First-principles data

* monoclinic C4HF3N2O (space group P2_1/c): r2SCAN+rVV10 number of electrons in occupied 2p states per C atom 2.0, carbon 2p band centre (filled states only, valence band top at zero) -6.08 eV, number of electrons in occupied 1s states per H atom 0.4, hydrogen 1s band centre (filled states only, valence band top at zero) -7.75 eV, number of electrons in occupied 2p states per O atom 4.7, oxygen 2p band centre (filled states only, valence band top at zero) -2.77 eV
* hexagonal Ca5Ir3O12 (space group P-62m), Mn atom occupying an Ir lattice site, sublattice concentration 1/6: PBEsol (remark: doubtful: the cells may be in different spin or electronic states, so their differences needn't come from the stated change) density of electronic states g(E) within roughly 0.4 eV on either side of the Fermi level 0.351 states/eV per atom
* monoclinic K3LaCl6 (space group P2_1/c): r2SCAN+rVV10 VB1–VB2 splitting 0.00 eV
* triclinic Tl2PbCrCl6 (space group P-1): r2SCAN+U+rVV10 shifted to the HSE06 gap absorption threshold for vertical transitions at α = 1 μm⁻¹ 2.95 eV, calculated offset of the absorption onset above the band gap 0.19 eV, absorption threshold for vertical transitions at α = 10 μm⁻¹ 4.35 eV, absorption coefficient at 589 nm from direct transitions 0.00 per μm, ideal solar cell efficiency for a 0.5 μm thick absorber with direct absorption only 1.9 %
* orthorhombic Si2N2O (disilicon dinitride oxide) (space group Cmc2_1), O-on-N antisite defect next to interstitial H: HSE06 (remark: O_N–H_i(+2) is lower with its parts further apart) transition level (2+/0) above Ev 1.92 eV, transition level (2+/0) below Ec 4.69 eV
* rhombohedral YInSeS (space group R3m): r2SCAN+rVV10 energy above the convex hull 86 meV per atom, cohesive energy Ec 4.74 eV atom⁻¹, density 4.82 g/cc
* rhombohedral Cd7O3Te4 (space group R3m): r²SCAN calculated band gap Eg 0.00 eV
* monoclinic Zn(NH3)2Se4 (space group P2_1), mobile holes (h⁺): r2SCAN + spin-orbit coupling (remark: The undoped crystal's own electrons and holes change the coefficient by 10 μV/K or more up to 10¹⁸ per cm³ at 900 K, and the second set's often at heavier doping and lower temperature too. Those values hang on the gap, and on giving electrons and holes the same relaxation time. r2SCAN usually makes a gap too narrow. HSE06 gives these bands a gap of 1.80 eV) Seebeck coefficient S at T = 600 K and doping concentration 1e+18 cm⁻³ 714 μV/K, Seebeck coefficient S at T = 600 K and doping concentration 1e+19 cm⁻³ 516 μV/K, Seebeck coefficient S at T = 600 K and doping concentration 1e+20 cm⁻³ 320 μV/K, Seebeck coefficient S at T = 600 K and doping concentration 1e+21 cm⁻³ 135 μV/K
* BaLaCuO3 (space group Cmcm): HSE06 high-frequency dielectric constant 3.91, refractive index 1.98, double refraction 0.110, reflectance in the transparent region below the gap 0.108, electronic dipole polarizability 13.4 Å³ per formula unit
* trigonal CaZn2P2 (space group P-3m1): LAK ΔHf -0.85 eV atom⁻¹
* PdCoO2 (0001) grown on cubic zinc sulfide (111)A: r2SCAN+rVV10 (remark: this method failed a lab check: work of separation) interface separation energy 2.19 J/m2
* K3HCl2 (space group P-3m1), -1.5% uniaxial strain along [11-20]: r²SCAN frequency of the lowest Γ-point optical mode (negative values denote imaginary frequencies) 67.90 1/cm, average high-frequency dielectric constant 2.347, directionally averaged long-wavelength refractive index 1.532
* orthorhombic V3BN (space group Cmcm): linear response in PBEsol electron-phonon coupling strength 0.37
* scheelite-type calcium selenate, Na atom occupying a Ca lattice site: HSE06 transition level (+/-) above Ev 1.02 eV, transition level (+/-) below Ec 4.76 eV
* orthorhombic NiRu2Pt (space group Pmma): r²SCAN size of the spin moment per nickel atom with spin-orbit interaction included 0.40 μB
* cubic Cs2PdF6 (space group Fm-3m): r2SCAN shifted to the HSE06 gap long-wavelength limit of the optical refractive index n∞ 1.58, high-frequency dielectric constant 2.51, refractive index at 589 nm 1.60, Abbe number Vd 40, absorption threshold for vertical transitions at α = 1 μm⁻¹ 6.09 eV, calculated offset of the absorption onset above the band gap 1.53 eV
* orthorhombic Y2Rh4IrB4 (space group Fmmm): r²SCAN average imaginary part of the interband relative permittivity (800–2500 nm) 28
* trigonal CrCdGaF6 (space group P312): PBEsol ΔHf -2.19 eV atom⁻¹
* cubic germanium telluride (100) covered by Ag2BaGeS4 (001): r2SCAN+rVV10 with HSE06 band edges VBO (Ag2BaGeS4 relative to GeTe) -0.88 eV, CBO (Ag2BaGeS4 relative to GeTe) 0.46 eV
* Cs2RbInP2 (space group Ibam), Cs on Rb's site: r2SCAN+rVV10 with HSE06 band edges donor level (+/0) above Ev 0.07 eV, donor level (+/0) below Ec 1.48 eV
* tetragonal Li2CaSiO4 (lithium calcium silicate) (space group I-42m): r²SCAN absolute value of the nuclear quadrupole coupling constant of calcium 1.12 MHz, highest Ca NQR frequency 0.239 MHz, EFG tensor eigenvalue Vzz for Si 0.52 ×10²¹ V/m², EFG asymmetry (Si) 0.00, EFG tensor eigenvalue Vzz for O 3.58 ×10²¹ V/m², EFG asymmetry (O) 0.46
* tetragonal Sr5As2OS (space group P4/mmm): r2SCAN+rVV10 absolute value of the nuclear quadrupole coupling constant of oxygen 3.01 MHz, highest O NQR frequency 0.903 MHz, EFG tensor eigenvalue Vzz for S -5.36 ×10²¹ V/m², EFG asymmetry (S) 0.00, absolute value of the nuclear quadrupole coupling constant of sulfur 8.99 MHz, highest S NQR frequency 4.50 MHz
* LaY4Au5 (space group P4/mmm): r²SCAN number of electrons in occupied 5d states per La atom 2.3, occupied La 5d band center relative to the Fermi level -2.19 eV, number of electrons in occupied 4f states per La atom 0.2, occupied La 4f band center relative to the Fermi level -1.88 eV, number of electrons in occupied 4d states per Y atom 2.1, occupied Y 4d band center relative to the Fermi level -2.65 eV
* monoclinic Ni2GaSe2S (space group Cc): r²SCAN root-mean-square displacement of selenium atoms along a at 298 K 0.095 Å, u_rms(Se) along b at 298 K 0.094 Å, u_rms of Se along c at 298 K 0.094 Å, root-mean-square displacement of sulfur atoms along a at 298 K 0.102 Å, u_rms(S) along b at 298 K 0.097 Å, u_rms of S along c at 298 K 0.101 Å